First-principles data

## tetragonal TaO2(110)/zircon-type ZrSiO4(110) interface
r²SCAN+rVV10 results
closest atomic contact across the interface: 2.07 Å
interface dipole: 0.242 eV

## pyrite CoS2(100)/cubic GaP(100) interface
r²SCAN+rVV10 results
closest atomic contact across the interface: 2.58 Å
interface dipole: -0.06 eV

## face-centered cubic Ag(110)/β-ZrMo2O8(001) interface
r²SCAN+rVV10 results
closest atomic contact across the interface: 2.22 Å
interface dipole: -1.02 eV